Ta4GaSi (No. 124)
functional: r²SCAN
ΔE_hull: 10 meV atom⁻¹
E_coh: 7.02 eV atom⁻¹
electronic density of states at the Fermi level N(EF): 0.54 per eV per atom
band value of the electronic specific heat coefficient: 7.56 mJ/(mol K²)
crystallographic density Dx: 13.88 g/cm³
DFT+SOC formation energy: -0.485 eV atom⁻¹